[r²SCAN] tetragonal intermetallic NiPt6Zn [P4/mmm, No. 123]: E above hull = 12 meV atom⁻¹, cohesive energy per atom = 5.25 eV atom⁻¹, D(EF) = 1.10 per eV per atom, bare electronic specific heat coefficient γ = 20.72 mJ/(mol K²), theoretical density = 18.49 g cm⁻³, formation energy E_f calculated with spin–orbit coupling (SOC) = -0.210 eV atom⁻¹